According to r²SCAN with HSE06 band edges, a Li_{Zn} center in ZnGa₃ON₃ (space group P1) (1a site (0.16, 0.82, 0.25), in equilibrium with the host's decomposition products) (remark: further charges may be stable) has a defect formation energy at the valence band maximum (q = 0) of 2.37 eV and a defect formation energy at the valence band maximum (q = -1) of 3.12 eV.